DFT results

monoclinic In3GeBi (P2_1/m, no. 11) by HSE -> unit cell volume (10 atoms) 266.2 Å³
Ba2LaTaO6 (Fm-3m) by r²SCAN -> cell volume (Z = 4) 657.6 Å³